Computed values

Er1 Ga2 (P6/mmm) was studied in SevenNet-0 (machine-learned potential) (remark: doubtful: it relaxed to a cell whose proportions differ from the given one's by over 8%), where its unit-cell volume equals 61.78 Å³, its number of formula units Z equals 1 and its volume per atom equals 20.59 Å³.

Al1 Cu3 La2 Pd3 (P1) was studied in PET-OMat-S (machine-learned potential), where its conventional cell volume equals 166.3 Å³ and its number of formula units Z equals 1.

Nb4ZnGeC2 (P-6m2) was studied in PET-OMat-S (machine-learned potential), where its volume of the unit cell equals 117.7 Å³ and its number of atoms in the cell equals 8.

Within r2SCAN, Al1 Mo1 Re2 Si1 (I4mm) is found to have a unit cell volume of 141.4 Å³ and a number of atoms in the cell of 10.

S1 Sc2 Se2 (Immm) was studied in WC, where its volume of the unit cell equals 221.3 Å³ and its number of formula units Z equals 2.

Within r2SCAN+rVV10, Ga3 Ni1 Ta5 (P6$_3$/mcm) is found to have a unit cell volume (18 atoms) of 284.0 Å³ and a volume per atom of 15.78 Å³.

PtAl (R-3m) was studied in r2SCAN, where its unit cell volume (hexagonal axes) equals 89.30 Å³ and its number of atoms in the cell equals 6.

Within MACE-MPA-0 (machine-learned potential), CaAu2ZrSe4 (I-4m2) is found to have a conventional cell volume of 397.6 Å³ and a number of formula units Z of 2.

Within r2SCAN+rVV10, Cs1 P3 Rb4 Sn1 (P2$_1$/c) is found to have a unit cell volume (Z = 4) of 1217 Å³ and a volume per atom of 33.81 Å³.

La2 Mn2 O7 Sr1 (I4/mmm) was studied in r2SCAN+U, where its cell volume V equals 312.7 Å³ and its number of atoms in the cell equals 24.

Ge5 Se1 Sn1 Te5 (Cm) was studied in PET-OMat-S (machine-learned potential), where its unit cell volume (24 atoms) equals 685.8 Å³ and its volume per atom equals 28.58 Å³.

Cs5 Gd1 O4 (P4$_2$/n) was studied in PBE, where its volume of the unit cell equals 737.8 Å³ and its number of formula units Z equals 2.

Within PBE, LaLuAl2O6 (Pmma) is found to have a unit cell volume (20 atoms) of 213.0 Å³.

C1 Ge1 Pb1 Sn1 (P$\bar{4}$m2) was studied in LDA, where its unit-cell volume equals 172.6 Å³ and its number of formula units Z equals 2.

Within LDA, K1 La1 O6 Sn2 (P4/mmm) is found to have a volume of the unit cell (10 atoms) of 130.5 Å³.

Within SevenNet-0 (machine-learned potential), Al1 Ga3 In4 N8 (Pm) is found to have a volume of the unit cell (16 atoms) of 218.9 Å³.

cubic perovskite BaMoO3 (Pm-3m) was studied in WC, where its volume of the unit cell equals 65.11 Å³, its number of atoms in the cell equals 5 and its volume per atom equals 13.02 Å³.

Within r2SCAN, Cu3 Ga2 Pt3 (Pmmm) is found to have a volume of the conventional unit cell (8 atoms) of 108.7 Å³ and a volume per atom of 13.59 Å³.

Within PBE, cubic InP (F$\bar{4}$3m) is found to have a volume of the unit cell of 211.1 Å³ and a number of atoms in the cell of 8.

YScZnAg (F-43m) was studied in rSCAN, where its conventional cell volume (16 atoms) equals 340.7 Å³ and its volume per atom equals 21.29 Å³.

BiB2Se6 (P1) was studied in r2SCAN+rVV10, where its cell volume equals 1477 Å³ and its number of atoms in the cell equals 54.

Within PBEsol, L12 TaCo$_3$ is found to have a conventional cell volume (4 atoms) of 46.10 Å³.

La2Al3Ge4 (Cmce) was studied in r2SCAN, where its unit-cell volume (Z = 4) equals 749.9 Å³ and its volume per atom equals 20.83 Å³.

Within r2SCAN, Zn2Ga10SiAs2Te13 (P1) is found to have a volume of the conventional unit cell of 840.6 Å³ and a number of formula units Z of 1.